Computed values

formula  space group  functional  remark  result
trigonal Sn<sub>2</sub>GeTe<sub>3</sub>  P-3m1  PBEsol  -  cell volume 174.2 Å³; number of atoms in the cell 6
tetragonal FeCoAl<sub>2</sub>  I4<sub>1</sub>/amd  r²SCAN+rVV10  doubtful  cell volume 373.2 Å³; number of formula units Z 8
Co2NaAs3O10  No. 2  r²SCAN+U  -  unit cell volume 399.4 Å³; number of atoms in the cell 32; volume per atom 12.48 Å³
cubic ScZrMn<sub>4</sub>  F-43m  HSE06  doubtful  unit cell volume (Z = 4) 469.7 Å³